First-principles data

* Zr3O3N2 (Cmcm, orthorhombic), Zr_i, growth conditions giving the lowest defect formation energy: r2SCAN with HSE06 band edges (remark: further charges may be stable) defect formation energy at mid-gap 0.89 eV
* RuRh3Ba8O16 (I4/mmm, tetragonal): r²SCAN ruthenium site moment 1.42 Bohr magnetons
* Ir3RuCa2Ge4 (P-4m2, tetragonal): r²SCAN incompressibility 145 GPa
* AlGa3Sb3N (Pmm2, orthorhombic): r²SCAN lowest zone-center optical phonon frequency (negative if imaginary) 52.22 1/cm
* RhMnSrGe2 (I-4m2, tetragonal): r²SCAN DOS at the Fermi level 0.41 per eV per atom
* NiRhMo2 (Pmmm, orthorhombic): r²SCAN unit-cell edge length a 2.686 angstrom, cell length b 3.861 angstrom, c-axis length 5.302 angstrom, theoretical density 10.68 g/cc, mean nearest-neighbour (NN) spacing 2.612 angstrom
* Cr2YbSi2 (I4/mmm, tetragonal): r²SCAN log-log slope of magnetic moment versus volume 0.91, hydrostatic bulk modulus 86.5 GPa
* Ni14O15 (I4/m): r²SCAN calculated band gap 0.00 eV